Compound  Symmetry  Method  Remark  Net magnetic moment [μB per formula unit]
Nb2Cr4C3  P-3m1  r2SCAN  -  0.00
Ru2Rh2Co5 intermetallic  Imm2, no. 44  r2SCAN  another spin order may be lower  12.45
Li2ThN2 (lithium thorium nitride)  P-3, no. 147  r2SCAN  -  0.00
NaMnGeF5  C2/c  r2SCAN+U  -  0.00
Ba(IO3)(NO3)  Cm, no. 8  r2SCAN+rVV10  -  0.00
ZrWO4 (zirconium tungsten oxide)  I41/amd, no. 141  r2SCAN  -  0.00
orthorhombic gadolinium aluminate  -  PBE0  in its own antiferromagnetic order  0.00
ScPt2In2  Pmmn  r2SCAN  -  0.00
Cs2MoI6 (cesium molybdenum iodide)  P-3m1, no. 164  HSE06  another spin order may be lower  2.00
BeH(BH4)  C2, no. 5  r2SCAN  -  0.00
Na4CoO3 (sodium cobalt oxide)  Cc, no. 9  r2SCAN+rVV10  -  0.00
Mn2Sb3 (manganese antimonide)  R-3c, no. 167  PBEsol  other calculations of this phase find no net moment  3.11
CsCl-type CaPd  Pm-3m, no. 221  r2SCAN  -  0.00
RbY2F7  Cmmm  r2SCAN  -  0.00
LaCrS3 (lanthanum chromium sulfide)  Pnma, no. 62  GAM  other calculations of this phase find no net moment  3.0
NiAs-type chromium monotelluride  -  r2SCAN  -  4.0